First-principles data

Crystal & Symmetry & Case & Functional & Longest Sn bond length in the first coordination shell [Å] & out-of-plane strain normal to (001) [%] \\
\hline
PtSn2TaS8 & P2/m & +1% biaxial strain in the (001) plane & r²SCAN+rVV10 & 2.565 & -0.893 \\